crystal & space group & case & method & remark & magnetic moment [μ_B/atom] \\
\hline
bismuth diselenide & C2/m & - & r2SCAN+rVV10 & - & 0.00 \\
Hf4 N4 Ti1 & I4/m & - & r2SCAN meta-GGA & the magnetic order is undecided & 0.04 \\
Br6 Fe1 Po1 & P-1 & - & r2SCAN+U+rVV10 & - & 0.00 \\
Ca2 Ni1 O6 Pt1 & C2/m & - & r2SCAN+U & - & 0.00 \\
Cr1 Pt4 & P-1 & - & PBEsol+SOC & - & 0.00 \\
Ga2 P4 Sr3 & C2/c & - & r2SCAN meta-GGA & - & 0.00 \\
TiW4 & C2/m & - & r2SCAN meta-GGA & - & 0.00 \\
Co1 Ta1 & Pm-3m & - & optB86b-vdW & not the ground state & 0.84 \\
Al3 Ba1 Ge1 & I4mm & - & r2SCAN meta-GGA & - & 0.00 \\
Mg1 Mn1 Pt1 & P4/nmm & - & r2SCAN meta-GGA & - & 0.00 \\
Be1 Co2 Ni1 Si4 & R-3m & - & r2SCAN meta-GGA & - & 0.00 \\
H1 Pt1 Rh1 V2 & P4/mmm & - & r2SCAN meta-GGA & - & 0.00 \\
Ni12In3Sb & P4/mmm & - & r2SCAN meta-GGA & - & 0.00 \\
Cs2BiCu3F12 & R-3m & - & r2SCAN+U & - & 0.00 \\
Mo1 S2 Te2 Ti1 & P-6m2 & +1.5% isotropic strain within the (0001) plane & DFT-LDA & doubtful: the smearing may have much effect on the result & 0.00 \\
Mn3FeCo4 & P4/mmm & - & r2SCAN meta-GGA & - & 2.14 \\